| compound | symmetry | functional | free-carrier plasma energy without interband screening [eV] | lowest principal unscreened plasma frequency [eV] | lowest plasmon energy [eV] | LSPR quality factor −ε′/ε″ (λ = 633 nm) | solar absorptance of an opaque sample [%] | visible transmittance T$_{vis}$ at a film thickness of 10 nm [%] |
|---|---|---|---|---|---|---|---|---|
| tetragonal Ga4 In1 Pt3 Sr2 | P$\bar{4}$m2, tetragonal | r2SCAN | 4.84 | 2.92 | 12.78 | 0.62 | 35 | 32 |